DFT results

SrAg2GeS3Se in P1 was studied in r2SCAN, where its incompressibility equals 45 GPa.

Ta3In in P4/mmm was studied in HSE12s, where its mean density of states in a window of roughly ±0.2 eV centred on EF equals 0.437 states/eV per atom and its Fermi velocity averaged over the Fermi surface equals 4.579 10⁵ m/s.

Within r2SCAN, ScZr2NiIr2Al3 in Amm2 is found to have a reflectance dip wavelength of 620 nm and a minimum reflectance of the dip of 52 %.

CeCm(PO4)2 in I-4m2 was studied in r2SCAN+U, where its energy above the convex hull equals 24 meV atom⁻¹, its theoretical density equals 6.04 g/cm^3 and its total moment μ_tot equals 6 μB per formula unit.

Within r2SCAN+rVV10, Rh2WO6 in P42/mnm is found to have a formation energy per atom of -1.6 eV atom⁻¹.

In2SiF6 in P-3m1 was studied in r2SCAN, where its hole effective mass in the ab plane equals 2.2 m0 and its hole effective mass along [001] equals 6.3 m0.

Within derived from HSE06, and from the study of self-trapping (r2SCAN+rVV10, with the carrier's self-interaction removed), with any spin-orbit correction, VF5 in I4 is found to have a calculated self-trapped electron level above the VBM (any SOC correction included in the gap) of 3.80 eV.

Within r2SCAN, a (11-21)-oriented Hf3Cu4Si2 surface in P-62m (2 Si termination above 2 Hf and, on the other side, 2 Cu termination above Hf) is found to have an average surface energy of the two slab faces of 2.06 J/m2 and a mean direction-averaged surface stress (tensile positive) of 1.7 N/m.

Within r2SCAN+rVV10, K3PS4 in Pnma is found to have a me* of 2.30 m0.

Within r2SCAN+rVV10, C9H7Mo2N7O6 in P-1 is found to have an average volume per atom of 11 Å³/atom.

MgGa4P4S in R3m (at the lattice parameters of CdGa4P4S) was studied in PBEsol (remark: doubtful), where its εs equals 12.

Within r2SCAN+rVV10 shifted to the HSE06 gap, C17H15NO in P-1 is found to have a refractive index at 589 nm at 46° to the c axis of 1.66, a refractive index at 589 nm for light polarized at 41° to b of 1.96 and a refractive index at 589 nm in a direction 46° from the a axis of 2.08.

Within DD-r2SCANH with spin-orbit coupling, SrCaAlSbO6 in Pc is found to have a calculated Eg of 6.2 eV.

Within r2SCAN, Ca4Pd4As3P in Fmm2 is found to have a formation energy per atom of -1.1 eV atom⁻¹.

N-type carriers in Ba2Pd(AsO4)2 in C2/m was studied in r2SCAN + SOC, where its 600 K Seebeck coefficient when doped to 1e+18 carriers per cubic centimeter equals -746 μV/K, its 600 K Seebeck coefficient when doped to 1e+19 carriers per cubic centimeter equals -547 μV/K, its 600 K Seebeck coefficient when doped to 1e+20 carriers per cubic centimeter equals -348 μV/K and its 600 K Seebeck coefficient when doped to 1e+21 carriers per cubic centimeter equals -141 μV/K.

Within r2SCAN+rVV10 with HSE06 band edges, the point defect N_Sb in AlSb in F-43m (in the growth regime where the defect forms most readily) is found to have a defect formation energy with EF halfway between the VBM and CBM of 3.12 eV.

Within r2SCAN, Ba2Pd4AgGe3 in P-4m2 is found to have an average net Bader charge per Ba atom of 1.29 e, an average net Bader charge per Pd atom of -0.58 e, an average net Bader charge per Ag atom of -0.12 e and an average net Bader charge per Ge atom of -0.05 e.

Within r2SCAN, Y2Pd4Al3 in Cmce is found to have a hyperbolic window width of 0.00 eV and an interband ε2 averaged over 800–2500 nm of 40.

KLiThTe3 in Cmcm was studied in HSE06, where its calculated lowest direct bandgap equals 2.32 eV, its bandgap calculated with spin–orbit coupling (SOC) equals 1.92 eV and its calculated spin-orbit-corrected direct band-gap energy equals 2.09 eV.

Fe3TiO6 in P1 was studied in r2SCAN+U, where its square root of the per-axis mean-square displacement (MSD) of Fe at 0 K equals 0.040 Å, its square root of the per-axis mean-square displacement (MSD) of Ti at 0 K equals 0.039 Å and its square root of the per-axis mean-square displacement (MSD) of O at 0 K equals 0.054 Å.

Within HSE12s, CdZnSe2 in Pmc21 is found to have a lowest optical phonon frequency at Γ (imaginary shown as negative) of 40.34 cm-1.

Within r2SCAN, Cu4MgNb2Te8 in C222 is found to have a formation energy per atom of -0.4 eV atom⁻¹.

L10 FePd was studied in r2SCAN, where its absorption cross section per particle volume (C_abs/V) for a small sphere immersed in water, 400 to 700 nm equals 16 μm²/μm³ and its absorption cross section per particle volume (C_abs/V) for a small sphere immersed in water, 700 to 1350 nm equals 5.1 μm²/μm³.

HfTaW2 in P3m1 was studied in r2SCAN, where its theoretical density equals 16.44 g/cm^3, its E_coh equals 7.64 eV atom⁻¹ and its N(EF) equals 0.443 per eV per atom.

Within r2SCAN, V3Mn2Rh in P4/mmm is found to have a L* of 78, a CIELAB a* of 2, a CIELAB b* of 4 and a CIELAB chroma C* of 4.

Cu2FeI4 in I-42m was studied in HSE06, where its calculated Eg equals 2.5 eV.

Tm2ReB6 in Pbam was studied in r2SCAN, where its Re εr at 633 nm wavelength equals 10 and its imaginary part of the dielectric constant at a wavelength of 633 nm equals 13.

Within r2SCAN, Rb6ZrF12 in R-3 is found to have a N(EF) of 0.76 per eV per atom.

Sc8MgC5 in C2/m was studied in r2SCAN, where its orbital-resolved DOS at EF for Sc 3d (eV⁻¹ per Sc atom) equals 0.50 and its orbital-resolved DOS at EF for C 2p (eV⁻¹ per C atom) equals 0.046.

Within r2SCAN+U+rVV10, CeMnInCl6 in P-31c is found to have a net spin moment of 0.7 μ_B/atom.

Within r2SCAN, Sc4GaSbN in Cmcm is found to have a N(EF) with SOC of 0.57 per eV per atom.

a (010)-oriented HfTiNi2 surface in P21/m (film thickness 4.0 Å) was studied in MS1, where its mean density of states in a window of roughly ±0.2 eV centred on EF equals 0.959 states/eV per atom.